DFT results

Ag4Zn5Ga2 (C2/m) by r2SCAN → unit-cell volume (Z = 2) 357.7 Å³, volume per atom 16.26 Å³
TaZnAl2 (P4/mmm) by PET-OMAD-S (machine-learned potential) → unit cell volume (Z = 1) 60.56 Å³, volume per atom 15.14 Å³